Calculated properties

Task: estimate the MACE-MPA-0 (machine-learned potential) result for orthorhombic NiCoGe<sub>2</sub> (No. 26).
Answer: unit-cell volume (8 atoms) 107.8 Å³

Task: estimate the DFT-r2SCAN result for cubic Au (No. 225).
Answer: volume of the conventional unit cell 70.11 Å³, number of atoms in the cell 4 and volume per atom 17.53 Å³

Task: estimate the r2SCAN+rVV10 result for tetragonal Ga<sub>2</sub>Ca<sub>4</sub>N<sub>3</sub>H (No. 99).
Answer: unit-cell volume 154.4 Å³ and number of formula units Z 1

Task: estimate the DFT-HSE06 result for tetragonal ZnMoNb<sub>2</sub> (No. 123).
Answer: volume of the conventional unit cell 65.33 Å³ and number of formula units Z 1